{"formula": "MnGe3Cl8", "sg": "P1", "xc": "r2SCAN+U+rVV10", "total spin moment [μB per formula unit]": 0.00}
{"formula": "Sc₃MgC", "sg": "C2/m, No. 12", "xc": "DFT-r2SCAN", "total spin moment [μB per formula unit]": 1.27}
{"formula": "HfVSi₂O₇", "sg": "C2, No. 5", "xc": "DFT (LDA)", "remark": "other calculations of this phase find no net moment", "total spin moment [μB per formula unit]": 3.00}
{"formula": "MnAlO₃", "sg": "R3̄, No. 148", "xc": "DFT-HSE06", "remark": "not the ground state", "total spin moment [μB per formula unit]": 4.0}
{"formula": "Mn₂AlGa", "sg": "P4/mmm, No. 123", "xc": "DFT-PBEsol", "remark": "other calculations of this phase find no net moment", "total spin moment [μB per formula unit]": 4.67}
{"formula": "Ni₄ZnCdO₈", "sg": "I4̄, No. 82", "xc": "DFT-PBE", "remark": "another spin order may be lower", "total spin moment [μB per formula unit]": 4.00}
{"formula": "MnZnS₂", "sg": "P4/mmm, No. 123", "xc": "DFT-r2SCAN", "remark": "another spin order may be lower", "total spin moment [μB per formula unit]": 4.92}
{"formula": "D019 Fe₃Sn", "sg": "P6₃/mmc, No. 194", "xc": "SCAN+rVV10", "total spin moment [μB per formula unit]": 7.84}
{"formula": "CrIr3", "sg": "Pm-3m", "xc": "DFT-PBE", "total spin moment [μB per formula unit]": 1.19}
{"formula": "Ca₄TiSn₃O₁₂", "sg": "R3, No. 146", "xc": "DFT-HSE06", "total spin moment [μB per formula unit]": 0.00}
{"formula": "Mo₂O₆·H₂O", "sg": "Cc, No. 9", "xc": "DFT-r2SCAN", "total spin moment [μB per formula unit]": 0.00}
{"formula": "NaTiS₂", "sg": "P6₃/mmc, No. 194", "xc": "DFT-r2SCAN", "remark": "the magnetic order is undecided", "total spin moment [μB per formula unit]": 0.00}